Calculated properties

## Ba₂Ag₄InSn₃ [P4̄m2]
PET-OMAD-S (machine-learned potential) results
single-crystal elastic constant C44: 15.65 GPa
Hill-averaged Poisson ratio: 0.356
speed of sound (longitudinal, polycrystalline): 3.204 km s⁻¹
transverse sound velocity vt of the polycrystalline aggregate: 1.516 km s⁻¹
Debye temperature derived from elastic moduli: 171.9 K

## ordered Hg₀.₈Zn₀.₂S₀.₈Se₀.₂ [R3m]
SevenNet-0 (machine-learned potential) results
single-crystal elastic constant C44: 10.26 GPa
Hill-averaged Poisson ratio: 0.381
speed of sound (longitudinal, polycrystalline): 3.085 km s⁻¹
transverse sound velocity vt of the polycrystalline aggregate: 1.355 km s⁻¹
Debye temperature derived from elastic moduli: 152.9 K

## ordered GaSb₀.₂₅As₀.₇₅ [P6₃mc], constrained to the Ga₄SbP₃ lattice
PET-OMat-S (machine-learned potential) results
single-crystal elastic constant C44: 28.09 GPa
Hill-averaged Poisson ratio: 0.314
speed of sound (longitudinal, polycrystalline): 4.757 km s⁻¹
transverse sound velocity vt of the polycrystalline aggregate: 2.478 km s⁻¹
Debye temperature derived from elastic moduli: 290.5 K

## Ta₃V₃In₂ [I4mm]
MACE-MPA-0 (machine-learned potential) results
single-crystal elastic constant C44: 80.95 GPa
Hill-averaged Poisson ratio: 0.326
speed of sound (longitudinal, polycrystalline): 4.593 km s⁻¹
transverse sound velocity vt of the polycrystalline aggregate: 2.334 km s⁻¹
Debye temperature derived from elastic moduli: 300.8 K

## Mg4Au3In [R-3m]
PET-OMat-S (machine-learned potential) results
single-crystal elastic constant C44: 17.81 GPa
Hill-averaged Poisson ratio: 0.358

## MgRhCu2 [P4/mmm]
PET-OMat-S (machine-learned potential) results
single-crystal elastic constant C44: 82.66 GPa
Hill-averaged Poisson ratio: 0.324
speed of sound (longitudinal, polycrystalline): 4.908 km s⁻¹
transverse sound velocity vt of the polycrystalline aggregate: 2.506 km s⁻¹
Debye temperature derived from elastic moduli: 350.0 K

## Hg2SiTe4 [I-42m]
MACE-MPA-0 (machine-learned potential) results
single-crystal elastic constant C44: 16.22 GPa
Hill-averaged Poisson ratio: 0.205
speed of sound (longitudinal, polycrystalline): 2.237 km s⁻¹
transverse sound velocity vt of the polycrystalline aggregate: 1.363 km s⁻¹
Debye temperature derived from elastic moduli: 135.6 K

## Zr₂VRh [P4/mmm]
HSE06 results
single-crystal elastic constant C44: 65.31 GPa

## SiSbTe₃ [R3̄]
rVV10 results
single-crystal elastic constant C44: 12.27 GPa
Hill-averaged Poisson ratio: 0.279

## Lu₅Cu₄Al [P4/mmm]
PET-OMat-S (machine-learned potential) results
single-crystal elastic constant C44: 46.43 GPa
Hill-averaged Poisson ratio: 0.284
speed of sound (longitudinal, polycrystalline): 3.601 km s⁻¹
transverse sound velocity vt of the polycrystalline aggregate: 1.977 km s⁻¹
Debye temperature derived from elastic moduli: 242.2 K

## Mn₂Fe₃Ge [P6₃/mmc]
PET-OMat-S (machine-learned potential) results
single-crystal elastic constant C44: 28.34 GPa
Hill-averaged Poisson ratio: 0.390
speed of sound (longitudinal, polycrystalline): 5.722 km s⁻¹
transverse sound velocity vt of the polycrystalline aggregate: 2.433 km s⁻¹
Debye temperature derived from elastic moduli: 349.4 K

## SrTa₂S₆ [P3̄1m]
MACE-MPA-0 (machine-learned potential) results
single-crystal elastic constant C44: 10.17 GPa
highest zone-center phonon frequency of the computed cell: 350.2 cm^-1
Hill-averaged Poisson ratio: 0.344
speed of sound (longitudinal, polycrystalline): 3.700 km s⁻¹
transverse sound velocity vt of the polycrystalline aggregate: 1.804 km s⁻¹
Debye temperature derived from elastic moduli: 205.9 K

## Ti₃WC₂As₂ [P3m1]
PET-OMat-S (machine-learned potential) results
single-crystal elastic constant C44: 152.8 GPa
Hill-averaged Poisson ratio: 0.246
speed of sound (longitudinal, polycrystalline): 6.499 km s⁻¹
transverse sound velocity vt of the polycrystalline aggregate: 3.770 km s⁻¹
Debye temperature derived from elastic moduli: 525.2 K

## Ga5N4As [I-4m2]
PET-OMAD-S (machine-learned potential) results
single-crystal elastic constant C44: 81.20 GPa
Hill-averaged Poisson ratio: 0.305
Vickers hardness predicted by an empirical model: 9.698 GPa
speed of sound (longitudinal, polycrystalline): 6.156 km s⁻¹
transverse sound velocity vt of the polycrystalline aggregate: 3.261 km s⁻¹
Debye temperature derived from elastic moduli: 459.3 K

## MnGa2S4 [P-3m1]
r2SCAN+rVV10 results
remark: not the ground state
single-crystal elastic constant C44: 13.16 GPa
max. atomic spin moment ms: 4.422 Bohr magnetons
Hill-averaged Poisson ratio: 0.265

## Ag5Cu2 [I4/mmm]
PET-MAD-S 1.6 (machine-learned potential) results
single-crystal elastic constant C44: 51.57 GPa
Hill-averaged Poisson ratio: 0.349
speed of sound (longitudinal, polycrystalline): 3.691 km s⁻¹
transverse sound velocity vt of the polycrystalline aggregate: 1.776 km s⁻¹
Debye temperature derived from elastic moduli: 237.5 K